Computed values

crystal, theory, ΔEc (Zn0.0625Mg0.9375Se relative to CdS0.8125Se0.1875) [eV], ΔEv (CdS0.8125Se0.1875 relative to Zn0.0625Mg0.9375Se) [eV], calculated bandgap of CdS0.8125Se0.1875 [eV], calculated bandgap of Zn0.0625Mg0.9375Se [eV]
"CdS1−xSex (x = 0.1875)/ZnxMg1−xSe (x = 0.0625), (001) orientation, at the in-plane lattice constant of InP", HSE06 + spin-orbit coupling, 1.144, 0.350, 1.905, 3.398